Computed values

1. BaTaRuAs2 (I-4m2): DFT (r2SCAN) cell volume V (10 atoms) 223.9 Å³
2. Nb1 O6 Sr2 Ti1 (I4/m): DFT (r2SCAN) cell volume V (Z = 2) 251.1 Å³
3. C3 N4 Ti8 (C2/m): DFT (r2SCAN) cell volume V 310.8 Å³, number of atoms in the cell 30, volume per atom 10.36 Å³
4. Co1 Fe2 (Cmcm): DFT (LDA) cell volume V (12 atoms) 126.4 Å³
5. In2SnTe3S2 (P1): DFT (r2SCAN) cell volume V 298.5 Å³, number of atoms in the cell 8, volume per atom 37.32 Å³
6. Na2CaO2 (P-3m1): WC cell volume V (5 atoms) 68.76 Å³, volume per atom 13.75 Å³
7. In4 N1 Sb3 (P3m1): DFT (LDA) cell volume V (8 atoms) 229.0 Å³
8. C11b NbSi2 (I4/mmm): DFT (LDA) cell volume V 86.42 Å³, number of formula units Z 2
9. Zr3Ta3In2 (I4mm): MACE-MPA-0 (machine-learned potential) cell volume V (Z = 2) 331.8 Å³
10. Na2 Ni1 O2 (Immm): MACE-MPA-0 (machine-learned potential) cell volume V (10 atoms) 134.3 Å³
11. As1 H2 Sb1 Sr2 (Pm): r²SCAN+D3(BJ)-ATM+SOC cell volume V 144.4 Å³, number of formula units Z 1
12. Br1 Cs1 F6 (R-3m): SevenNet-0 (machine-learned potential) cell volume V (hexagonal axes, 24 atoms) 517.9 Å³
13. Au3 Ir1 N1 (Pm-3m): SevenNet-0 (machine-learned potential) cell volume V 79.27 Å³, number of atoms in the cell 5
14. Au1 Ti3 Zn2 (P4mm): DFT (LDA) cell volume V 90.49 Å³, number of formula units Z 1
15. Al4 As1 N1 P2 (P3m1): DFT-PBEsol cell volume V (Z = 1) 146.5 Å³, volume per atom 18.31 Å³
16. Mo3 Se6 Ta1 Te2 (P3m1): r²SCAN+D3(BJ) cell volume V (Z = 1) 264.3 Å³
17. P4 Sc8 Se3 (C2/m): DFT (r2SCAN) cell volume V (Z = 2) 610.2 Å³, volume per atom 20.34 Å³
18. N1 O4 Sc5 (I4/m): DFT (r2SCAN) cell volume V (20 atoms) 221.8 Å³
19. C22H14 (P-1): rVV10 (remark: doubtful: the cell isn't fully relaxed) cell volume V (72 atoms) 653.7 Å³, volume per atom 9.080 Å³
20. Ca2 N2 Pb1 (I4/mmm): PET-OMat-S (machine-learned potential) cell volume V (10 atoms) 180.0 Å³
21. Cd1 F3 Tl1 (Pm-3m): DFT (r2SCAN) cell volume V (5 atoms) 85.70 Å³
22. Al3 Au1 Ir2 Zr3 (P-62m): PET-MAD-S 1.6 (machine-learned potential) cell volume V (Z = 1) 159.1 Å³
23. Br (C2/m): PET-MAD-S 1.6+D3(BJ) (machine-learned potential) cell volume V 131.9 Å³, number of atoms in the cell 4
24. Fe6 Ga4 Ge5 Si3 (Amm2): DFT-PBEsol cell volume V (36 atoms) 467.1 Å³